Simulation summary

We ran hybrid DFT (HSE06) on the F-S pair (F(i)–S(O)) in alpha-quartz silicon dioxide [P3221] (remark: shallow levels aren't counted) and found that its lowest charge at which the defect is stable is -1 e.
We ran hybrid DFT (HSE06) on the Hf-Cl pair (Hf(Zr)–Cl(O)) in monoclinic zirconium dioxide [P21/c] (remark: shallow levels aren't counted) and found that its lowest charge at which the defect is stable is -1 e.